Computed values

## CsPbPO4 (Pnma)
r2SCAN results
effective electron mass in the b direction: 0.78 m₀
me* along a: 1.4 m₀
electron mass parallel to the c-axis: 1.6 m₀